Computed values

1. Cr2O5 (dichromium pentoxide) (space group P212121): r²SCAN+U magnetisation μ0M 0.24 T
2. AgMgGe2O6 (space group C2/c): r2SCAN antiferromagnetic-to-paramagnetic transition temperature 47 K, molecular-field ordering temperature 77 K, ΘCW -2.8 K, total magnon bandwidth W_mag 59 meV, spin-wave velocity vsw (maximum) 16 km s⁻¹, lowest spin-wave speed c_min 7.0 km s⁻¹
3. Ba5SrO6 (space group C2/m), N_O center, 4i site at (0.26, 0, 0.75): r²SCAN with HSE06 band edges zero-phonon line (ZPL) for hole capture at q = -1 2.23 eV, structural relaxation energy after a defect of charge -1 captures a hole 0.78 eV, average phonon energy ⟨ħω⟩ for hole trapping at a defect of charge -1 33 meV, lower-bound estimate of the Huang–Rhys parameter S for hole trapping in charge state -1 23.4, classical barrier ΔEb for non-radiative hole capture in the -1 charge state 0.67 eV, emission peak energy for radiative hole capture in charge state -1 1.45 eV
4. Y3AgO6 (space group P-1), T = 600 K: r2SCAN 50% thermal conductivity accumulation frequency at 100 nm grain size 86 cm^-1, 90% thermal conductivity accumulation frequency at 100 nm grain size 288 cm^-1
5. Mn3Si4 (space group I4/mmm): r2SCAN magnetisation μ0M 0.12 T, degree of spin polarisation at the Fermi energy -85 %
6. Th4GeTe4 (space group C2/m): r²SCAN+rVV10 average Th Bader charge 1.73 e, average Ge Bader charge -2.09 e, average Te Bader charge -1.21 e
7. Sr4In5Ge2 (space group P2/m): r2SCAN imaginary part of the interband dielectric function at 3 eV 8.6, imaginary part of the interband dielectric function at 5 eV 5.4
8. La4Pt4I3Br (space group Cm): r²SCAN+D3(BJ) density 7.811 g cm⁻³, mean nearest-neighbour distance 2.971 angstrom, cell parameter a 24.27 angstrom, b-axis lattice constant 4.374 angstrom, lattice parameter c 7.568 angstrom, lattice angle β of the conventional cell 108.0 deg
9. Pd (111)/rock salt-type LiCl (110) interface: r²SCAN+rVV10 (remark: this method failed a lab check: a work of adhesion's change between two substrates) work of separation W_sep 0.75 J m⁻², metal–substrate work of adhesion Wa (not exceeding 2σ_metal) 0.75 J m⁻², contact angle 127 deg
10. Y12Ga7Si (space group I4/mcm): r2SCAN distance to the convex hull 0.0 meV/atom, atomization energy per atom 4.38 eV per atom, density 5.25 g cm⁻³
11. double perovskite Ba2ScSbO6, T = 600 K: r2SCAN phonon frequency at which cumulative κ_lat reaches 50% of the total 70 cm^-1, phonon frequency at which cumulative κ_lat reaches 90% of the total 268 cm^-1
12. Sr5AgIn4 (space group P4/mmm): r2SCAN ρλ along the worst axis 21.3 ×10⁻¹⁶ Ω m²
13. Tl3Cr2PaS6 (space group C2/m): r2SCAN bare plasma frequency ωpl 1.91 eV, Fermi velocity vF (rms) 3.05 ×10⁵ m/s, ρλ 57.0 ×10⁻¹⁶ Ω m², lowest plasma frequency ωp 0.46 eV, maximum plasma frequency 2.36 eV, ρλ product along the best axis 38.2 ×10⁻¹⁶ Ω m²
14. Ti2HgCl4 (space group C2/m), at 2 GPa: LDA (remark: without LO-TO splitting) maximum zone-center phonon frequency (no LO-TO splitting) 428 cm^-1
15. Hf2WN3 (space group Immm), at the lattice parameters of Hf2CrN3: r2SCAN lowest zone-centre optic mode frequency (negative when imaginary) -134.0 cm^-1
16. ordered Cd0.25Hg0.25Zn0.5Te (space group Cm), (010) face, thickness t = 11.1 Å: r2SCAN E_vac − E_VBM 5.40 eV